Computed values

crystal & space group & method & remark & result \\
\hline
Rb2Au3Tl & Pmma & r2SCAN meta-GGA & - & cell volume V 356.5 Å³; number of formula units Z 2 \\
HfSe2 & P42/nmc & revPBE & - & cell volume V (6 atoms) 146.0 Å³ \\
BaSrAg2P2 & P-3m1 & HSE06 hybrid DFT & - & cell volume V (6 atoms) 148.6 Å³ \\
Nb5Mo3 & P4/mmm & vdW-DF3-opt1 & - & cell volume V 133.5 Å³; number of formula units Z 1 \\
V2Al & Cmcm & HSE06 hybrid DFT & - & cell volume V (12 atoms) 164.2 Å³ \\
Ba6Bi6ICl29 & C2 & HSEsol & - & cell volume V 3096 Å³; number of atoms in the cell 84 \\
CdSn3O4 & I4mm & r2SCAN+D3(BJ) & - & cell volume V (Z = 2) 264.2 Å³ \\
V3Se3S & Cm & r2SCAN meta-GGA & - & cell volume V (14 atoms) 268.5 Å³ \\
Na2LiTaSSe3 & Cm & r2SCAN meta-GGA & - & cell volume V (Z = 2) 620.8 Å³ \\
MgO & - & PBE+D3(BJ) & - & cell volume V (Z = 4) 74.16 Å³ \\
LaScCu4 & P6/mmm & r2SCAN meta-GGA & - & cell volume V (Z = 1) 107.9 Å³ \\
Sc3Zr & P-6m2 & r2SCAN meta-GGA & - & cell volume V 98.16 Å³; number of formula units Z 1 \\
cubic NiO & - & r2SCAN+U & - & cell volume V (8 atoms) 73.20 Å³; volume per atom 9.150 Å³ \\
NpBr3 & P63/m & r2SCAN+U & - & cell volume V 246.6 Å³; number of formula units Z 2 \\
Ti3Mo5 & Imm2 & DFT (PBEsol) & - & cell volume V (16 atoms) 245.4 Å³ \\
Ba2ZrRuO6 & Fm-3m & DFT (PBEsol) & - & cell volume V 539.6 Å³; number of atoms in the cell 40; volume per atom 13.49 Å³ \\
Ca3STe2 & P63/mmc & r2SCAN+SOC & - & cell volume V (12 atoms) 352.4 Å³ \\
ScPd5Sb & P4/mmm & r2SCAN meta-GGA & - & cell volume V 120.0 Å³; number of atoms in the cell 7 \\
TaMnFe & Imma & PET-OMat-S (machine-learned potential) & - & cell volume V (12 atoms) 155.5 Å³ \\
Ta4HfW5 & P4/mmm & mBEEF & - & cell volume V (Z = 1) 164.6 Å³ \\
Sr(VO)2(PO4)2 & Fdd2 & HSE06 hybrid DFT & - & cell volume V 1385 Å³; number of atoms in the cell 120 \\
TiAg5 & P4/mmm & r2SCAN meta-GGA & doubtful: a missing or small moment may come from starting with too little spin, or none & cell volume V 103.0 Å³; number of atoms in the cell 6; volume per atom 17.16 Å³ \\
In3Se3S & R-3m & DFT-LDA & - & cell volume V (hexagonal axes) 1082 Å³; number of formula units Z 6 \\
MoPd8 & I4/mmm & r2SCAN meta-GGA & - & cell volume V (18 atoms) 267.5 Å³ \\